Calculated properties

Formula  Symmetry  Method  Total spin moment per formula unit [μB]
hexagonal Co3GeSi2Ti3  P-6  PW91  0.00